Simulation summary

At the DFT (r2SCAN) level, ordered Hg0.2Zn0.8Te (space group I-4, #82) shows a unit-cell volume (20 atoms) of 595.6 Å³.
At the SCAN level, La2AuAl7 (space group P-4m2, #115) shows a unit cell volume of 206.7 Å³, a number of atoms in the cell of 10 and a volume per atom of 20.67 Å³.